Computed values

## C4H6CuN3 (No. 122)
r2SCAN+rVV10 results
distance to the convex hull: 149 meV per atom
cohesion energy: 4.60 eV atom⁻¹
theoretical density: 2.17 g/cc

## Os1 Pa1 Sn1 (No. 189)
r²SCAN results
maximum ρλ over the transport axes: 68.0 ×10⁻¹⁶ Ω m²

## Bi1 Mg3 N1 (No. 194), temperature: 300
r2SCAN+rVV10 results
lattice thermal conductivity κL in the c direction at room temperature from the phonon BTE with the r2SCAN functional: 4.02 W/(m K)

## Ga1 Ni2 Sb1 Ti2 (No. 122)
r²SCAN results
⟨q_Bader⟩(Ti): 1.42 e
⟨q_Bader⟩(Ni): -1.09 e
⟨q_Bader⟩(Ga): -0.21 e
⟨q_Bader⟩(Sb): -0.46 e

## Rb3Mn2InCl9 (P-3m1)
r2SCAN+U+rVV10 results
ΔEf: -1.80 eV atom⁻¹

## Al7 Au2 Y3 (No. 166)
r²SCAN results
optical absorption per unit volume of a small spherical particle in water between 400 and 700 nm: 12 μm²/μm³
optical absorption per unit volume of a small spherical particle in water between 700 and 1350 nm: 3.9 μm²/μm³

## Fe1 Ni1 Pd2 (No. 10), at a pressure of 8 GPa
revTPSS results
calculated E_gap: 0.00 eV

## glassy Fe77Si12Zr11
r²SCAN results
remark: a learned potential made the glass
density (d): 7.130 g/cc
formation energy per atom (E_form): -0.042 eV atom⁻¹

## (101)-oriented Mo2 O7 Zn1 surface (No. 4), outermost layer O, subsurface O and Mo
r²SCAN results
surface formation energy: 0.26 J m⁻²

## Ag1 Ba7 O2 Sb2 (No. 139)
r2SCAN+rVV10 results
electric field gradient Vzz at O: 3.00 ×10²¹ V/m²
ηQ(O): 0.18
magnitude of e²qQ/h at the O site: 1.86 MHz
max. NQR freq. (O): 0.553 MHz

## Fe1 Rh4 Si1 Zn2 (No. 123)
r²SCAN results
compression modulus: 221 GPa

## Ca1 Ga2 Se4 (No. 66)
HSE06 results
calculated min. direct gap: 2.86 eV
calculated band gap in the presence of spin-orbit coupling: 2.65 eV

## La2Rh2Al3 (C2/m)
r²SCAN results
D(EF): 0.59 per eV per atom

## F6 Fe1 Ga1 (No. 148), at a temperature of 300 K
r2SCAN+U results
third-order anharmonic force in classically sampled thermal configurations as a percent of the harmonic force: 19
100 × τ_4ph⁻¹/τ_total⁻¹ for heat-carrying modes: 9
100 × κC/(κP + κC): 5

## chalcopyrite CuGaS2, vacancy on the S sublattice (V_{S})
r2SCAN with HSE06 band edges results
(0/1−) level relative to the valence band maximum: 1.68 eV
(0/1−) level's depth below the conduction band minimum: 0.47 eV
(1−/2−) level relative to the valence band maximum: 1.94 eV
(1−/2−) level's depth below the conduction band minimum: 0.21 eV

## Cs3ZnF6 (C2/m)
r²SCAN results
⟨q_Bader⟩(Cs): 0.93 e
⟨q_Bader⟩(Zn): 1.69 e
⟨q_Bader⟩(F): -0.75 e

## S3 Sc4 (No. 65)
r²SCAN results
maximum ρλ over the transport axes: 30.3 ×10⁻¹⁶ Ω m²

## Ba1 O4 Sc2 (No. 63)
r²SCAN results
distance to the convex hull: 88 meV per atom
cohesion energy: 6.58 eV atom⁻¹
theoretical density: 5.12 g/cc

## SrScIn2 (P4/mmm)
r²SCAN results
reflectance at 450 nm: 53 %
reflectance at 550 nm: 58 %
reflectance at 633 nm: 58 %
reflectance at 650 nm: 58 %

## Al1 C2 Cr4 P1 (No. 187)
r²SCAN results
compression modulus: 146 GPa

## Cu1 S5 Sr2 U1 (No. 36)
r²SCAN results
ΔEf: -1.79 eV atom⁻¹

## Ge1 O5 Pd1 Sr1 (No. 15)
r2SCAN shifted to the HSE06 gap results
refractive index extrapolated to infinite wavelength: 2.44
ion-clamped dielectric constant: 5.93
RI at 589 nm: 2.64
long-wavelength refractive-index anisotropy: 0.077
refractive-index anisotropy at 589 nm: 0.263
direct absorption edge (α = 1 μm⁻¹): 1.72 eV

## Li4 Mn3 Ni1 O16 P4 (No. 6)
HSE06 results
calculated E_gap: 4.18 eV

## Tl3La2AcTe6 (C2/m)
r2SCAN+rVV10 shifted to the HSE06 gap results
calculated E_onset − Eg: 1.17 eV
direct absorption edge (α = 10 μm⁻¹): 3.14 eV
absorption coefficient at 589 nm from direct transitions: 0.00 per μm
ideal solar cell efficiency for a 0.5 μm thick absorber with direct absorption only: 5.0 %

## Sc2ZnAl2 (P4/mbm)
r²SCAN results
real part of the dielectric constant at a wavelength of 633 nm: -3.0
imaginary part of the dielectric function at 633 nm: 22

## In1 La1 S3 (No. 11), at a temperature of 600 K
r2SCAN+rVV10 results
phonon frequency below which 50% of the heat is carried for a grain size of 100 nm: 47 1/cm
phonon frequency below which 90% of the heat is carried for a grain size of 100 nm: 138 1/cm

## ZB InP, holes in the valence band
PBEsol on HSE06 bands with spin–orbit coupling results
high-energy cut-off of the phonon spectrum: 42 meV

## SnSi3 (Pmmn), -2.25% biaxial strain in the (010) plane
GW (G₀W₀@r2SCAN) results
remark: doubtful
calculated minimum direct energy gap: 0.641 eV

## Ca1 P1 Pd5 (No. 123)
r²SCAN results
hyperbolic window width: 0.00 eV
average interband ε₂ between 800 and 2500 nm: 24

## Ga1 Li2 Rh1 (No. 216)
r²SCAN results
total magnetic moment per atom: 0.00 μ_B/atom

## Ag1 Au8 Mn2 (No. 12)
r²SCAN results
highest spin moment in any atom-centred sphere: 4.27 μ_B

## Co1 Hf2 (No. 62)
r²SCAN results
real part of the dielectric constant at a wavelength of 633 nm: 5.2
imaginary part of the dielectric function at 633 nm: 22